DFT results

r²SCAN+D3 predicts that bismoclite (BiOCl) has a total width of the hyperbolic ranges of 279 cm⁻¹ and a lowest optical vibration of 69 cm⁻¹.